Crystal & Space group & System & Method & Result \\
\hline
ordered CsNaSe$_{0.5}$Te$_{0.5}$ & P4mm, #99 & - & MS-PBEl & calculated E$_{g}$ 2.57 eV \\
Sr2Pd4CuGe3 & P-4m2 & - & DFT-r2SCAN & interband contribution to ε$_{2}$ at 0.5 eV 67; interband contribution to ε$_{2}$ at 0.75 eV 45; interband contribution to ε$_{2}$ at 1 eV 28; interband contribution to ε$_{2}$ at 1.25 eV 19; interband contribution to ε$_{2}$ at 1.5 eV 15; interband contribution to ε$_{2}$ at 2 eV 9.3 \\
ordered HgTe$_{0.5}$S$_{0.5}$ & R3m, #160 & - & r2SCAN+rVV10 & interband contribution to ε$_{2}$ at 0.5 eV 4.5; interband contribution to ε$_{2}$ at 0.75 eV 3.5; interband contribution to ε$_{2}$ at 1 eV 3.6; interband contribution to ε$_{2}$ at 1.25 eV 3.6; interband contribution to ε$_{2}$ at 1.5 eV 3.6; interband contribution to ε$_{2}$ at 2 eV 8.4 \\
trigonal La$_{2}$O$_{3}$ (0001)/Mg$_{2}$Sn (110) interface & - & - & r2SCAN+rVV10 & work of separation 0.93 J m⁻²; d$_{min}$ (film–substrate) 1.98 Å; interfacial dipole shift -1.24 eV \\
La$_{2}$Ni$_{3}$Si$_{2}$ & P2$_{1}$/c, #14 & La 3d core level, reference: fcc lanthanum, in space group 225 & DFT-r2SCAN & ΔBE (initial-state contribution) -0.36 eV \\
MgFeO$_{3}$ & R-3, #148 & - & r2SCAN+U & Mg RMS displacement per axis at 0 K 0.050 Å; Fe RMS displacement per axis at 0 K 0.036 Å; O RMS displacement per axis at 0 K 0.054 Å \\
HfZn2Ga5 & C2/m & - & DFT-r2SCAN & volume-normalised absorption cross-section of a small spherical particle in water over 400–700 nm 7.6 μm²/μm³; volume-normalised absorption cross-section of a small spherical particle in water over 700–1350 nm 3.0 μm²/μm³ \\
Ag$_{3}$TaSe$_{2}$Te$_{2}$ & Cmm2, #35 & - & DFT-PBEsol & polycrystalline transverse sound velocity 1.370 km s⁻¹; Debye temperature Θ$_{D}$ from the average sound velocity 146.7 K \\